Calculated properties

Mg$_3$ZnSe$_4$ (I-42m) by r²SCAN -> shear modulus 20 GPa, Young's modulus of elasticity 53 GPa
BiInSe$_3$ (Pnma) by r²SCAN+rVV10 -> shear modulus 15.5 GPa, Young's modulus of elasticity 40.5 GPa, Poisson's ratio 0.31, density 6.81 g cm⁻³, inverse volume compressibility 35.2 GPa, A$_U$ 0.80
VIrGa (P-62m) by r²SCAN -> shear modulus 95.4 GPa, Young's modulus of elasticity 248 GPa, Poisson's ratio 0.30, density 12.3 g cm⁻³, inverse volume compressibility 206 GPa, A$_U$ 0.33
YCo$_{12}$B$_6$ (R-3m) by r²SCAN -> shear modulus 117 GPa, Young's modulus of elasticity 297 GPa, Poisson's ratio 0.27, density 7.71 g cm⁻³, inverse volume compressibility 214 GPa, A$_U$ 0.24
Zr$_4$Rh$_7$Ge$_6$ (Im-3m) by r²SCAN -> shear modulus 96 GPa, Young's modulus of elasticity 246 GPa
LaAuO$_3$ (Pbcm) by r²SCAN -> shear modulus 51 GPa, Young's modulus of elasticity 133 GPa
Pt$_5$Sb (Cmmm) by r²SCAN -> shear modulus 33.8 GPa, Young's modulus of elasticity 96.5 GPa, Poisson's ratio 0.43, density 18.8 g cm⁻³, inverse volume compressibility 226 GPa, A$_U$ 2.1
Ca$_4$AgAu$_3$ (I4/mmm) by r²SCAN -> shear modulus 20.4 GPa, Young's modulus of elasticity 54.1 GPa, Poisson's ratio 0.33, density 7.51 g cm⁻³, inverse volume compressibility 51.7 GPa, A$_U$ 0.07
SrGa$_2$Bi (P2$_1$/m) by r²SCAN+rVV10 -> shear modulus 17.3 GPa, Young's modulus of elasticity 45.3 GPa, Poisson's ratio 0.31, density 6.84 g cm⁻³, inverse volume compressibility 37.9 GPa, A$_U$ 0.62
Ti$_4$GaAl$_5$ (P4/m) by r²SCAN -> shear modulus 86.6 GPa, Young's modulus of elasticity 209 GPa, Poisson's ratio 0.21, density 4.18 g cm⁻³, inverse volume compressibility 120 GPa, A$_U$ 0.40
LaBiTe (Pnma) by r²SCAN+rVV10 -> shear modulus 33.0 GPa, Young's modulus of elasticity 82.7 GPa, Poisson's ratio 0.25, density 8.04 g cm⁻³, inverse volume compressibility 55.1 GPa, A$_U$ 0.39
Ag$_4$TeO$_5$ (C2/c) by r²SCAN -> shear modulus 13 GPa, Young's modulus of elasticity 36 GPa
Nb$_3$Si (I-4) by r²SCAN -> shear modulus 68 GPa, Young's modulus of elasticity 181 GPa
AgAu$_5$ (P-62m) by r²SCAN -> shear modulus 26.0 GPa, Young's modulus of elasticity 73.4 GPa, Poisson's ratio 0.41, density 17.3 g cm⁻³, inverse volume compressibility 143 GPa, A$_U$ 0.36
ScZrAl2 (Pmmm) by r²SCAN -> shear modulus 56.2 GPa, Young's modulus of elasticity 140 GPa, Poisson's ratio 0.25, density 4.09 g cm⁻³, inverse volume compressibility 92.9 GPa, A$_U$ 1.3
Mn$_3$Ga$_2$O$_8$ (C2/m) by r²SCAN+U -> shear modulus 64.6 GPa, Young's modulus of elasticity 165 GPa, Poisson's ratio 0.28, density 5.08 g cm⁻³, inverse volume compressibility 114 GPa, A$_U$ 1.5